Calculated properties

formula & space group & theory & result \\
\hline
In4NPAs2 & Amm2 & PBEsol & conventional cell volume (16 atoms) 382.0 Å³; volume per atom 23.88 Å³ \\
trigonal Ca$_{2}$SnPF$_{3}$ & P$\bar{3}$m1 & r2SCAN & cell volume V 1238 Å³; number of atoms in the cell 70 \\